DFT results

Calculations on cubic BP with full matrix elements in PBEsol, on HSE06's bands yield a hole mobility calculated with full matrix elements of 1100 cm²/(V s). With r2SCAN with HSE06 band edges, we obtain for N on O's site in KTaP2O6(P2O7) (space group P212121) (site 4a at 0.01 0.27 0.51) an unpaired-spin count for q = 0 of 1 and an unpaired-spin count for q = -1 of 0.00. With vdW-DF3-opt1, we obtain for the (10-10) ordered Sn<sub>0.5</sub>Ge<sub>0.5</sub> surface (space group P6<sub>3</sub>mc) (slab thickness 15.0 Å, H-passivated) (remark: doubtful: the gap is so narrow that the bands may be crossed or inverted) a theoretical E<sub>g</sub> (direct) of 0.063 eV. Calculations on monoclinic Cu<sub>2</sub>SiSe<sub>3</sub> (010) on top of cubic ScPtSb (110) with r2SCAN+rVV10 with HSE06 band edges yield a valence band offset E<sub>v</sub>(Cu<sub>2</sub>SiSe<sub>3</sub>) − E<sub>v</sub>(ScPtSb) of -0.83 eV and a conduction band offset E<sub>c</sub>(Cu<sub>2</sub>SiSe<sub>3</sub>) − E<sub>c</sub>(ScPtSb) of -0.20 eV. With r2SCAN meta-GGA, we obtain for Mo2Ni5Pt5 (space group C2/m) a resistivity–mean free path product along the worst axis of 21.9 ×10⁻¹⁶ Ω m². With r2SCAN meta-GGA, we obtain for TiCrAl<sub>6</sub> (space group P4/mmm) a Ti 3d orbital occupancy per atom of 3.2, a band center ε_3d − E<sub>F</sub> of occupied Ti states of -1.96 eV, a Cr 3d orbital occupancy per atom of 5.3, a band center ε_3d − E<sub>F</sub> of occupied Cr states of -2.17 eV, an Al 3p orbital occupancy per atom of 2.2 and a band center ε_3p − E<sub>F</sub> of occupied Al states of -4.26 eV. Calculations on CsTmZnS<sub>3</sub> (space group Cmcm) with r2SCAN+rVV10 shifted to the HSE06 gap yield a refractive index in the long-wavelength limit of 2.16, an electronic dielectric constant of 4.68, a refractive index at 589 nm of 2.24, a birefringence Δn at long wavelengths of 0.095, a refractive-index anisotropy at 589 nm of 0.113 and a ν<sub>d</sub> of 19. With r2SCAN meta-GGA, we obtain for Nb<sub>2</sub>FeRuSb<sub>2</sub> (space group Pm) a hole effective mass at 22° from the a* axis of 0.82 mₑ, a b-axis hole effective mass of 0.94 mₑ and a hole mass m<sub>h</sub> at 3 degrees from [10−1] of 1.1 mₑ. Calculations on Nb<sub>Hf</sub> in Hf<sub>2</sub>TiGeO<sub>8</sub> (space group P2/m) (1 in every 4 substituted) with DD-RSH-CAM (remark: doubtful) yield a net magnetic moment of the simulation cell (spin only) of 1 μB. With r2SCAN+rVV10, we obtain for monoclinic SmAg(C2O4)(SO4)·2H2O (space group P2_1/c, no. 14) an Ag 4d orbital occupancy per atom of 9.9, a centroid of the occupied Ag 4d PDOS (E<sub>VBM</sub> = 0) of -1.30 eV, a Sm 5d orbital occupancy per atom of 1.1, a centroid of the occupied Sm 5d PDOS (E<sub>VBM</sub> = 0) of -5.13 eV, a H 1s orbital occupancy per atom of 0.4 and a centroid of the occupied H 1s PDOS (E<sub>VBM</sub> = 0) of -8.04 eV. With r2SCAN meta-GGA, we obtain for tetragonal HoFe2Ge2 (space group I4/mmm) a Ho 5d partial density of states at the Fermi level per eV per Ho atom of 0.35, a Fe 3d partial density of states at the Fermi level per eV per Fe atom of 0.40, a Ge 4s partial density of states at the Fermi level per eV per Ge atom of 0.015 and a Ge 4p partial density of states at the Fermi level per eV per Ge atom of 0.15. With B1WC, we obtain for S substituting for Te in Ag2Al2Se3Te (space group C2) (1 in 4) a theoretical largest E<sub>g</sub> near the Fermi energy of 2.146 eV and a theoretical energy of the lowest unoccupied state relative to the highest occupied state of 2.146 eV.